Q: What does r2SCAN+U+rVV10 give for Cs3NaMn2I9 (space group P-3m1)?
A: The site-projected magnetic moment of Mn is 4.46 μ_B.

Q: What does r²SCAN give for GaMnNb6 (space group Pm-3)?
A: The site-projected magnetic moment of Nb is -0.25 μ_B and the site-projected magnetic moment of Mn is 3.17 μ_B.

Task: estimate the r²SCAN result for Zr2NpUN4 (space group P2/m).
Answer: site-projected magnetic moment of U 1.45 μ_B and site-projected magnetic moment of Np 2.97 μ_B

Q: What does r²SCAN give for ScMgSn (space group Pnma)?
A: The site-projected magnetic moment of Sc is 0.23 μ_B.

Task: estimate the r²SCAN result for Co2MgLa8 (space group C2/m).
Answer: site-projected magnetic moment of Co 0.17 μ_B

Task: estimate the r2SCAN+rVV10 result for C18H38Cl4CrO4Zn2 (space group P-1).
Answer: site-projected magnetic moment of Cr 3.13 μ_B

Q: What does r²SCAN give for GaFe8Zr3 (space group R3m)?
A: The site-projected magnetic moment of Ga is -0.10 μ_B.

Task: estimate the r2SCAN+U result for NiCrTeO6 (space group P-31c).
Answer: site-projected magnetic moment of Ni 1.74 μ_B, site-projected magnetic moment of Cr -1.76 μ_B and site-projected magnetic moment of O 0.05 μ_B

Q: What does r²SCAN give for Rh5MnS (space group P4/mmm)?
A: The site-projected magnetic moment of Mn is 3.84 μ_B and the site-projected magnetic moment of S is -0.04 μ_B.

Task: estimate the r²SCAN result for Sn2RhSc6 (space group P-62m).
Answer: site-projected magnetic moment of Rh 0.10 μ_B and site-projected magnetic moment of Sn -0.05 μ_B

Task: estimate the r2SCAN+rVV10 result for ReAlCl8 (space group Cmcm).
Answer: site-projected magnetic moment of Re 1.08 μ_B

Q: What does r2SCAN+U give for KAgPuCl6 (space group P-31c)?
A: The site-projected magnetic moment of Pu is 3.89 μ_B.

Task: estimate the r²SCAN result for AuPd2Mn (space group P4/mmm).
Answer: site-projected magnetic moment of Mn 4.24 μ_B, site-projected magnetic moment of Pd 0.14 μ_B and site-projected magnetic moment of Au 0.04 μ_B

Q: What does r²SCAN give for Co8TiSc3 (space group R3m)?
A: The site-projected magnetic moment of Ti is -0.94 μ_B.

Q: What does r²SCAN give for Pd3NiCo (space group P2_1/m)?
A: The site-projected magnetic moment of Co is 2.25 μ_B and the site-projected magnetic moment of Ni is 0.99 μ_B.

Task: estimate the r2SCAN+rVV10 result for UPaSb4 (space group P4mm).
Answer: site-projected magnetic moment of Pa 0.07 μ_B